First-principles data

Ba3AlO5 [I4/mcm] / HISS / conventional cell volume: 598.6 Å³ / number of atoms in the cell: 36 / volume per atom: 16.63 Å³
rhombohedral phosphorus pentasulfide [R3, #146] / r²SCAN+rVV10 / volume of the conventional unit cell (hexagonal axes, 42 atoms): 1251 Å³
tetragonal Li4TiS4 [I-42m, #121] / HSE / volume of the conventional unit cell (18 atoms): 369.4 Å³ / volume per atom: 20.52 Å³
monoclinic Cr5NiTe8 [P2/m, #10] / MACE-MPA-0 (machine-learned potential) / conventional cell volume: 335.1 Å³ / number of atoms in the cell: 14